Simulation summary

Crystal	Symmetry	Method	Result
trigonal AlGa<sub>4</sub>InSb<sub>6</sub>	P3m1, #156	HSE06	unit cell volume (12 atoms) 360.1 Å³
orthorhombic Sr<sub>2</sub>OCl<sub>2</sub>	Cmmm, #65	SevenNet-0+D3(BJ) (machine-learned potential)	unit cell volume (Z = 2) 236.5 Å³
tetragonal PbIr<sub>5</sub>La<sub>2</sub>B<sub>2</sub>	P4/mbm, #127	r2SCAN	unit cell volume 330.4 Å³; number of formula units Z 2
rhombohedral V<sub>2</sub>Nb<sub>2</sub>PbO<sub>11</sub>	R-3m, #166	HSE06	unit cell volume (hexagonal axes) 721.0 Å³; number of atoms in the cell 48
V4Au	Fmmm	r2SCAN	unit cell volume (20 atoms) 283.2 Å³
hexagonal Zn<sub>4</sub>YMg	P6/mmm, #191	PBEsol	unit cell volume 106.3 Å³; number of formula units Z 1
cubic Pt<sub>3</sub>PdZr<sub>4</sub>Ge<sub>4</sub>	P-43m, #215	r2SCAN	unit cell volume (12 atoms) 233.9 Å³; volume per atom 19.49 Å³
YNbO4	Cmmm	LAK	unit cell volume 162.5 Å³; number of formula units Z 2
orthorhombic Sn<sub>4</sub>Pt	Ccce, #68	PET-OMat-S (machine-learned potential)	unit cell volume (20 atoms) 496.8 Å³; volume per atom 24.84 Å³
monoclinic Ti<sub>2</sub>Hf<sub>3</sub>S<sub>10</sub>	C2/m, #12	PET-MAD-S 1.6+D3(BJ) (machine-learned potential)	unit cell volume (30 atoms) 631.2 Å³; volume per atom 21.04 Å³
NaNbS2	P63/mmc	PET-OMAD-S (machine-learned potential)	unit cell volume 140.3 Å³; number of formula units Z 2
tetragonal LaBaO<sub>2</sub>Cl	P4mm, #99	PBEsol	unit cell volume 124.3 Å³; number of formula units Z 1